Simulation summary

SrCrF6 (C2/m)
functional: r2SCAN+U
CBM effective mass: 14.00 m0

LaLiCdAs2 (P3m1), -0.75% biaxial strain in the (0001) plane
functional: r2SCAN
CBM effective mass: 0.51 m0

Ga2Sc2BN5 (Imm2)
functional: PBEsol
CBM effective mass: 0.30 m0

Li3AgH4 (Pmn21)
functional: r2SCAN
CBM effective mass: 0.46 m0

C13H10N4Se5 (C2)
functional: rVV10
remark: doubtful: the cells may differ in a second way, such as a distortion that only some of them made, so their differences needn't come from the stated change
CBM effective mass: 2.16 m0

BaMgPH (P3m1)
functional: PBEsol
CBM effective mass: 0.30 m0

YCuOSe (P4/nmm)
functional: LDA
CBM effective mass: 0.21 m0

KGaTi2O6 (C2/c)
functional: r2SCAN
CBM effective mass: 6.40 m0

NaBa2CeSe4 (P2/m)
functional: r2SCAN+rVV10
CBM effective mass: 0.59 m0

Rb2CaH4 (I4/mmm)
functional: r2SCAN
CBM effective mass: 0.82 m0

LiCuInGaTe4 (I-4)
functional: GAM
CBM effective mass: 0.10 m0

CsCeSnSe3 (P21/m)
functional: r2SCAN+rVV10
CBM effective mass: 0.46 m0

Bi3S4Cl (C2/m)
functional: r2SCAN+rVV10
CBM effective mass: 0.18 m0

Na2Mg2SbP (P4mm)
functional: r2SCAN
CBM effective mass: 0.32 m0

Cs3SbF8 (P63mc)
functional: r2SCAN
CBM effective mass: 1.20 m0

ZnGa2Se4 (Fd-3m)
functional: TASK
CBM effective mass: 0.41 m0

Rb2KTlI4 (P2/m)
functional: LDA
remark: doubtful
CBM effective mass: 0.44 m0

PbZn3S2Se2 (Pmm2)
functional: HLE17
CBM effective mass: 0.55 m0

Tl2SrVCl6 (R-3)
functional: r2SCAN+U+rVV10
CBM effective mass: 0.77 m0

lithium formate monohydrate (CH3LiO3)
functional: r2SCAN+rVV10
CBM effective mass: 3.50 m0

pyrochlore Ce2Hf2O7
functional: r2SCAN+U
CBM effective mass: 9.60 m0

Cs5RbZnCoO5 (Cm)
functional: r2SCAN+U+rVV10
CBM effective mass: 0.48 m0

Tl4CaCd3F12 (Im-3m)
functional: r2SCAN
CBM effective mass: 0.57 m0

Ca2PaN3 (Immm)
functional: r2SCAN
CBM effective mass: 0.89 m0

K2ZrSi3O9 (P63/m)
functional: r2SCAN
CBM effective mass: 0.56 m0

CsCl-type CsBr, -1.6% biaxial strain in the (110) plane
functional: PBEsol
CBM effective mass: 0.29 m0

NaScAg2Cl6 (R3), at 6 GPa
functional: PBEsol
remark: doubtful
CBM effective mass: 2.45 m0

ZnCr2VO6 (P1)
functional: r2SCAN+U
CBM effective mass: 5.50 m0

TlNpBr4 (C2/c)
functional: r2SCAN+rVV10
CBM effective mass: 28.00 m0

RbNa2SbO4 (I222)
functional: PBEsol
CBM effective mass: 0.44 m0

C4H16Br6N2Sn (Pnnm)
functional: r2SCAN+rVV10
CBM effective mass: 0.85 m0

Ba3SrN2F2 (Cm)
functional: r2SCAN
CBM effective mass: 0.62 m0